When As substituting for S in α-YSF [P4/nmm] (1 in 8) is calculated with r2SCAN+rVV10, the calculated ε(lowest unoccupied) − ε(highest occupied) is 0.337 eV.

We ran HSE06 on neutral bismuth on the gallium site in BiGaZn [F-43m] (24-atom cell) and found that its calculated ε(lowest unoccupied) − ε(highest occupied) is 0.000 eV.

We ran r2SCAN on ZnCd2S2Te [P3m1] and found that its calculated ε(lowest unoccupied) − ε(highest occupied) is 0.097 eV.

When a substitutional antimony impurity at the arsenic site in AsP [P21/m] (1 in 16) is calculated with HSE06+D3(BJ) (remark: doubtful: it relaxed to a cell whose proportions differ from the given one's by over 8%), the calculated ε(lowest unoccupied) − ε(highest occupied) is 0.000 eV.

When a substitutional lead impurity at the indium site (site 2 of 2) in InKCl3 [R-3] (25% Pb) is calculated with r2SCAN+rVV10, the calculated ε(lowest unoccupied) − ε(highest occupied) is 0.454 eV.